Calculated properties

When CaSn2As2 (R-3m) is calculated with G₀W₀@r2SCAN (remark: a lower bound), the hot-hole lifetime at 2 eV (G0W0) is 32.9 fs and the G0W0 hole inelastic mean free path at 2 eV is 16.1 nm.